[r2SCAN with HSE06 band edges] PtZnBa3O6 (R-3c, No. 167), lithium substitutional on zinc (LiZn): (0/-1) defect level above the top of the valence band = 1.00 eV, (0/-1) defect level below the bottom of the conduction band = 3.31 eV
[r2SCAN with HSE06 band edges] HfOS (P213, No. 198), hydrogen at an interstitial site (H_i): (+1/-1) defect level above the top of the valence band = 2.84 eV, (+1/-1) defect level below the bottom of the conduction band = 1.17 eV
[DD-RSH-CAM] GaS (R-3m, No. 166), fluorine substitutional on sulfur (FS) (remark: further charges may be stable): (+1/-1) defect level above the top of the valence band = 1.60 eV, (+1/-1) defect level below the bottom of the conduction band = 1.17 eV
[HSE06 hybrid DFT] Al2Se3 (Cc, No. 9), fluorine substitutional on selenium (FSe), site 4a at 0.14 0.42 0.36: (+1/-1) defect level above the top of the valence band = 2.09 eV, (+1/-1) defect level below the bottom of the conduction band = 0.88 eV